[r2SCAN meta-GGA] VNbW2C2 in #6: ⟨d⟩ from the V site to its 3 NNs = 2.050 angstrom